First-principles data

K2MnP2S6 (space group P21/c), (010) surface, ending in K over S | r2SCAN+rVV10 | surface energy σ 0.25 J/m2